1. CaAgGa [Pnma, No. 62]: r²SCAN position of the reflectivity dip 740 nm, dip reflectance 56 %
2. BeZrTe [Cmmm, No. 65]: r²SCAN+rVV10 unscreened Drude plasma energy 3.10 eV, minimum Drude plasma frequency over polarization directions 1.09 eV, first (lowest) plasmon energy 17.16 eV, total solar absorptance of an opaque surface 60 %, daylight transmittance of a 10 nm film 39 %, width of the hyperbolic region 0.29 eV
3. La2IrGaSb [P4/mmm]: r²SCAN density of states N(E) averaged over approximately E_F ± 0.2 eV 0.461 states/eV per atom
4. La2MgPd3Ge4 [P-4m2]: r²SCAN (remark: metallic, and in good metals electrons carry most of the heat) Pugh's ductility index (B/G) 2.40, longitudinal wave velocity 4.57 km/s, transverse sound velocity 2.37 km/s, average sound velocity 2.65 km/s, Debye temperature θ_D 290 K, κ_min 0.70 W/m-K